Computed values

Crystal & Space group & measured & Theory & Result \\
\hline
orthorhombic CuGeO₃ & - & density 5.11 g/cm³, bulk modulus 40 GPa & r2SCAN+rVV10 & shear modulus G 33.6 GPa; Young modulus 85.8 GPa; ν 0.27; theoretical density 5.23 g/cm^3; bulk modulus 48.2 GPa; Ranganathan–Ostoja-Starzewski anisotropy index 4.9 \\
LaNiCu₂ & P1̄, No. 2 & - & r2SCAN & shear modulus G 27.4 GPa; Young modulus 74.8 GPa; ν 0.36; theoretical density 7.91 g/cm^3; bulk modulus 90.8 GPa; Ranganathan–Ostoja-Starzewski anisotropy index 0.91 \\
Rh₂B & Pnnm, No. 58 & - & r2SCAN & shear modulus G 68.4 GPa; Young modulus 188 GPa; ν 0.38; theoretical density 10.1 g/cm^3; bulk modulus 253 GPa; Ranganathan–Ostoja-Starzewski anisotropy index 1.0 \\
MgBe₂P₂ & P3̄m1, No. 164 & - & r2SCAN & shear modulus G 64.4 GPa; Young modulus 157 GPa; ν 0.22; theoretical density 2.43 g/cm^3; bulk modulus 93.6 GPa; Ranganathan–Ostoja-Starzewski anisotropy index 0.45 \\
Sr₂InReN₄ & P1̄, No. 2 & - & r2SCAN & shear modulus G 31.7 GPa; Young modulus 81.2 GPa; ν 0.28; theoretical density 6.05 g/cm^3; bulk modulus 56.8 GPa; Ranganathan–Ostoja-Starzewski anisotropy index 0.72 \\
CaAu₄Zn₆ & P6̄m2, No. 187 & - & r2SCAN & shear modulus G 13.6 GPa; Young modulus 38.9 GPa; ν 0.43; theoretical density 10.4 g/cm^3; bulk modulus 97.9 GPa; Ranganathan–Ostoja-Starzewski anisotropy index 0.39 \\
CuMg₁₄FeO₁₆ & Pmmm, No. 47 & - & r2SCAN+U & shear modulus G 112 GPa; Young modulus 275 GPa; ν 0.23; theoretical density 3.97 g/cm^3; bulk modulus 167 GPa; Ranganathan–Ostoja-Starzewski anisotropy index 0.46 \\
ZrWN₂ & Pnma, No. 62 & - & r2SCAN & shear modulus G 159 GPa; Young modulus 405 GPa \\